First-principles data

## NaLiUBr6 in P-31c
r2SCAN+U results
Li quadrupolar coupling constant CQ (absolute value): 0.0069 MHz
highest ν_NQR(Li): 0.0035 MHz
electric field gradient Vzz at Br: 8.99 ×10²¹ V/m²
quadrupole asymmetry parameter for bromine: 1
Br quadrupolar coupling constant CQ (absolute value): 67.1 MHz
highest ν_NQR(Br): 38.7 MHz

## Rb2CaCdSb2 in Ibam
r2SCAN+rVV10 results
hole effective mass along the a axis: 1.1 m_e
hole effective mass along the c axis: 1.3 m_e
mh* along b: 6.3 m_e

## Ti3TaC4 in Pm-3m
DFT (r2SCAN) results
per-axis rms displacement of Ti atoms from equilibrium at 298 K: 0.052 angstrom
per-axis rms displacement of Ta atoms from equilibrium at 298 K: 0.047 angstrom
per-axis rms displacement of C atoms from equilibrium at 298 K: 0.057 angstrom

## Tl2Cd2TeO6 in C2/m
DFT (r2SCAN) results
calculated minimum direct band gap: 1.91 eV
calculated fundamental gap including spin–orbit effects: 1.52 eV

## C13H14FNO2S2Si in P-1
r2SCAN+rVV10 results
E_form: -0.14 eV/atom

## ReNi2 in Cmcm
DFT-PBEsol results
minimum optical phonon frequency ω_min at the Γ point (imaginary modes negative): 135.7 cm⁻¹

## A-lanthanum oxide, La self-interstitial
r2SCAN with HSE06 band edges results
remark: further charges may be stable
photoluminescence linewidth at 300 K for recombination of a valence-band hole with the defect in charge state +2: 0.48 eV

## a-Zn-Sn-Si-In-O (cation ratio Zn:Sn:Si:In = 48:28:18:6)
r2SCAN+rVV10 results
remark: a learned potential made the glass
density: 5.396 g/cm^3
Young modulus: 94.660 GPa
average cation coordination number: 4.795
average bond length d_avg: 1.977 angstrom
formation energy E_f: -1.936 eV/atom

## TeSe2 in P-3m1
HSE06 + SOC results
intrinsic a-axis conductivity per unit relaxation time (σa/τ) at T = 300 K: 0.059 ×10¹⁸ per Ω m s
intrinsic a-axis conductivity per unit relaxation time (σa/τ) at T = 600 K: 0.90 ×10¹⁸ per Ω m s
intrinsic a-axis conductivity per unit relaxation time (σa/τ) at T = 900 K: 2.9 ×10¹⁸ per Ω m s
σc/τ (undoped, 300 K): 0.045 ×10¹⁸ per Ω m s
σc/τ (undoped, 600 K): 0.51 ×10¹⁸ per Ω m s
σc/τ (undoped, 900 K): 1.4 ×10¹⁸ per Ω m s

## TiNiSi-type HoPdAl
DFT (r2SCAN) results
shear modulus G: 36.0 GPa
Young modulus: 97.1 GPa
Poisson ratio (ν): 0.35
density: 8.50 g/cm^3
bulk modulus: 107 GPa
A^U: 0.69

## Ti8Ge2C3N3 in P-3m1
DFT (r2SCAN) results
number of electrons in occupied 3d states per Ti atom: 2.7
centroid of the occupied Ti 3d PDOS (EF = 0): -3.28 eV
number of electrons in occupied 4s states per Ge atom: 1.5
centroid of the occupied Ge 4s PDOS (EF = 0): -9.01 eV
number of electrons in occupied 4p states per Ge atom: 2.9
centroid of the occupied Ge 4p PDOS (EF = 0): -3.54 eV

## γ-Zn3(PO4)2 in P21/c
DFT (r2SCAN) results
average self-force constant of Zn: 165 N/m
average self-force constant of P: 1002 N/m
average self-force constant of O: 345 N/m

## HfZrO4 in Pm, 3 + 3 superlattice
DFT-PBEsol results
calculated band-gap energy: 3.52 eV

## BaFeSbO6 in P312, spins alternating (10-10) planes
DFT (r2SCAN) results
density: 5.180 g/cm^3
nearest-neighbor distance averaged over all atoms: 1.969 angstrom

## Rb2ScSi4O10F in I4/m
DFT (r2SCAN) results
shear modulus G: 43.5 GPa
Young modulus: 111 GPa
Poisson ratio (ν): 0.27
density: 3.17 g/cm^3
bulk modulus: 79.6 GPa
A^U: 1.2

## ordered Ga0.25Al0.75Sb in P-43m, Sb monovacancy, in the growth regime where the defect forms most readily
r2SCAN+rVV10 with HSE06 band edges results
formation energy in the +3 charge state with the Fermi level at the valence band maximum: 3.21 eV
formation energy in the +2 charge state with the Fermi level at the valence band maximum: 3.18 eV
formation energy in the +1 charge state with the Fermi level at the valence band maximum: 2.90 eV
formation energy in the 0 charge state with the Fermi level at the valence band maximum: 3.48 eV
formation energy in the -1 charge state with the Fermi level at the valence band maximum: 3.85 eV
formation energy in the -2 charge state with the Fermi level at the valence band maximum: 5.12 eV